Lu2NSeF (space group C2/m, #12) by r²SCAN → direction-averaged optical dielectric constant 5.769, direction-averaged n(0) 2.402
BeHgS2 (space group Pmc21) by r2SCAN+D4 → direction-averaged optical dielectric constant 6.636, direction-averaged n(0) 2.576
Rb2PdTe2 (space group Immm, #71) by SG4 (remark: doubtful) → direction-averaged optical dielectric constant 7.614, direction-averaged n(0) 2.759
RbKAuSb (space group Ama2, #40) by GGA-PBEsol (remark: doubtful) → direction-averaged optical dielectric constant 7.706, direction-averaged n(0) 2.776
cubic potassium tantalate by LDA → direction-averaged optical dielectric constant 5.503, direction-averaged n(0) 2.346, optical anisotropy Δn (n_e − n_o) 0.000 [observed: electronic permittivity = 4.592, refractive index = 2.216 (single crystal)]
Na2In3Br5 (space group C2/m) by GGA-PBEsol → direction-averaged optical dielectric constant 5.157, direction-averaged n(0) 2.271
cesium tetrafluoroaurate (space group Immm, #71) by r²SCAN → direction-averaged optical dielectric constant 2.508, direction-averaged n(0) 1.584
MgZn3Se2Te2 (space group C2) by GGA-PBEsol → direction-averaged optical dielectric constant 7.458, direction-averaged n(0) 2.731